DFT results

orthorhombic MgGeN2 [Pna21] by strained cells' levels (r2SCAN, without spin-orbit coupling) → deformation potential constant E_1 for electrons 5.3 eV